First-principles data

crystal; symmetry; system; method; remark; result
BaNiAs; Pnma; -; r²SCAN+rVV10; -; "number of electrons in occupied 4p states per As atom 4.5; normalized first moment of the occupied As 4p projected density of states about EF -3.15 eV"
MgB9N; R-3m; Mg vacancy; r²SCAN with HSE06 band edges; further charges may be stable; photoluminescence linewidth at 300 K for recombination of a conduction-band electron with the defect in charge state -1 0.32 eV
chalcopyrite MgSiP₂; -; +3% uniaxial strain along [100], other dimensions held; GGA-PBEsol; -; "E(ε) − E(0) 6.961 meV per atom; longitudinal stress in uniaxial tension (+) or compression (−) 3.596 GPa"
Rb₄CdCl₆; R3̄c; -; r²SCAN+rVV10; -; "dE_g/dP 90.0 meV/GPa; calculated derivative of the band gap with respect to ln V -1.77 eV; calculated volume deformation potential of the minimum direct band gap -1.78 eV; bulk modulus of elasticity 19.7 GPa"
Sb₂AsSe₂; C2/m; hole carriers; r²SCAN + SOC; The undoped crystal's own electrons and holes change the coefficient by 10 μV/K or more up to 10¹⁹ per cm³ at 300 K, up to 10¹⁹ at 600 K and up to 10²⁰ at 900 K, and the second set's often at heavier doping and lower temperature too. Those values, of which some even have their sign reversed, hang on the gap, and on giving electrons and holes the same relaxation time. r2SCAN usually makes a gap too narrow. HSE06 gives these bands a gap of 0.29 eV; "thermopower at 600 K for a doping level of 1e+18 cm⁻³ -79 uV/K; thermopower at 600 K for a doping level of 1e+19 cm⁻³ 54 uV/K; thermopower at 600 K for a doping level of 1e+20 cm⁻³ 145 uV/K; thermopower at 600 K for a doping level of 1e+21 cm⁻³ 55 uV/K"
TiIr; Cmcm; -; r²SCAN; -; ρλ figure of merit along the worst transport axis 20.6 ×10⁻¹⁶ Ω m²
KTl₃Pu₂Se₆; C2/m; -; r²SCAN+rVV10; -; "number of electrons in occupied 3p states per K atom 6.0; occupied K 3p band centre relative to the VBM -13.41 eV; number of electrons in occupied 6s states per Tl atom 1.9; occupied Tl 6s band centre relative to the VBM -4.55 eV; number of electrons in occupied 6p states per Tl atom 1.0; number of electrons in occupied 6d states per Pu atom 2.3"
FeInO₃; P6₃/mmc; -; r²SCAN+U; -; incompressibility 187 GPa
Cu₂HOCl; P4mm; -; GW (G0W0@HSE06); -; calculated band gap Eg 2.12 eV
Heusler HoPd₂Sn; -; -; r²SCAN; -; Fermi-level DOS including spin-orbit effects 0.45 per eV per atom
InAl4P4As; R3m; -; TASK; -; hole eff. mass (directional harmonic avg.) 0.395 m_0
TiNb₂Ga₄; I4/mmm; -; r²SCAN; -; formation enthalpy -0.36 eV per atom
CsPaOSe2; P21/m; -; r²SCAN+rVV10; -; formation enthalpy -2.21 eV per atom
cubic zirconia(110) on a rhombohedral magnesium titanate (011̄2) substrate, lattice match 2; -; -; r²SCAN+rVV10; -; "ideal work of separation (W_sep) 2.12 J/m2; minimum atom–atom distance between film and substrate 1.79 Å; interface dipole potential -0.961 eV"
Mg2YWO6; R3; -; r²SCAN; -; average volume per atom 11.4 Å3/atom
Cs₂Ag₂MnBr₆; R3̄m; -; r²SCAN+U+rVV10; -; "me* in the ab plane 0.24 m_0; electron effective mass along c 0.44 m_0"
La₂Rh₃IrGa₄; P4̄m2; -; r²SCAN; -; "lanthanum 5d density of states at the Fermi energy per eV per lanthanum atom 0.70; lanthanum 4f density of states at the Fermi energy per eV per lanthanum atom 0.073; rhodium 4d density of states at the Fermi energy per eV per rhodium atom 0.25; iridium 5d density of states at the Fermi energy per eV per iridium atom 0.25; gallium 4s density of states at the Fermi energy per eV per gallium atom 0.050; gallium 4p density of states at the Fermi energy per eV per gallium atom 0.31"
LiO3; Imm2; -; r²SCAN and HSE06; -; "elastic constant C44 20.3 GPa; elastic constant C55 22.6 GPa; elastic constant C66 20.3 GPa"
HfFeAs; Pnma; -; r²SCAN + SOC; -; "magnetic anisotropy energy density 2.47 MJ/m³; E_MAE 0.72 meV per magnetic atom"
BaSrTi₂N₄; P4mm; -; r²SCAN; signs depend on the cell's orientation; "ionic contribution to the Pockels coefficient r33 -0.08 pm/V; ionic contribution to the Pockels coefficient r13 0.04 pm/V; ionic contribution to the Pockels coefficient r51 0.37 pm/V"
KMn₂O₄; P1̄; -; r²SCAN+U; -; "elastic constant C11 210 GPa; elastic constant C12 77.4 GPa; elastic constant C13 23.8 GPa; elastic constant C22 216 GPa; elastic constant C23 30.6 GPa; elastic constant C33 121 GPa"
Rb₂NpCl₄F₂; C2/m; -; r²SCAN+U; -; "Np-projected spin moment magnitude from a calculation with spin-orbit coupling 2.39 Bohr magnetons; spin contribution to the total magnetic moment with SOC 2.87 μB per formula unit"
Ba₃W₂O₉; R3̄c; -; r²SCAN; -; "principal EFG component Vzz at the Ba site -2.24 ×10²¹ V/m²; asymmetry parameter η of the Ba EFG tensor 0.79; absolute value of eQV_zz/h at the barium nucleus 12.8 MHz; highest Ba NQR frequency 7.01 MHz; principal EFG component Vzz at the W site 21.0 ×10²¹ V/m²; asymmetry parameter η of the W EFG tensor 0.00"
Sc₅SeS₅; C2/m; -; r²SCAN; -; "elastic constant C11 165 GPa; elastic constant C12 30.5 GPa; elastic constant C13 50.9 GPa; elastic constant C22 212 GPa; elastic constant C23 33.6 GPa; elastic constant C33 168 GPa"